DFT results

Calculations on Ca3Pd4Sn2 (space group #12) with r²SCAN yield an elastic stiffness constant C44 of 37.1 GPa, an elastic stiffness constant C55 of 21.0 GPa, an elastic stiffness constant C66 of 22.2 GPa, an elastic stiffness constant C15 of 0.5 GPa, an elastic stiffness constant C25 of 8.8 GPa and an elastic stiffness constant C35 of 9.9 GPa.
Calculations on TaCu5 (space group P-62m) with MACE-MPA-0 (machine-learned potential) yield a ΘD (elastic) of 326.6 K.
Calculations on CaGa2SnO6 (space group R3) with r²SCAN yield an energy above the convex hull of 79 meV atom⁻¹, an E_coh of 5.03 eV/atom, a density of 5.86 g/cm3 and a formation energy E_f calculated with spin–orbit coupling (SOC) of -2.224 eV/atom.
Calculations on NbRuIrPt (space group Pmmm) with r²SCAN yield a real part of the dielectric function at 633 nm of 15 and an imaginary dielectric function ε2(633 nm) of 52.